{"formula": "Au₂HgSiS₄", "sg": "I4̄2m", "xc": "r2SCAN", "conventional cell volume (Z = 2) [Å³]": 352.2, "volume per atom [Å³]": 22.01}